CaLaAlSn in Amm2 by PBEsol -> volume of the conventional unit cell 233.2 Å³, number of atoms in the cell 8
Ti3Au in P4/mmm by BEEF-vdW -> volume of the conventional unit cell 69.09 Å³, number of formula units Z 1, volume per atom 17.27 Å³
tetragonal ordered Ga$_{0.2}$Al$_{0.8}$N in I$\bar{4}$, #82 by PBEsol -> volume of the conventional unit cell (20 atoms) 213.1 Å³
orthorhombic Al$_{4}$Gd$_{2}$La in Immm, #71 by r²SCAN -> volume of the conventional unit cell 358.7 Å³, number of atoms in the cell 14
cubic SrBa in Pm$\bar{3}$m, #221 by HSE06 -> volume of the conventional unit cell 124.1 Å³, number of formula units Z 1
RuCo3GeSi3 in R3 by r²SCAN -> volume of the conventional unit cell (hexagonal axes, 24 atoms) 279.6 Å³
rhombohedral RuFeCa$_{3}$O$_{8}$ in R3m, #160 by PET-OMat-S (machine-learned potential) -> volume of the conventional unit cell (hexagonal axes, Z = 3) 540.3 Å³, volume per atom 13.86 Å³
tetragonal CClN in I4mm, #107 by vdW-DF3-opt2 -> volume of the conventional unit cell 134.6 Å³, number of formula units Z 2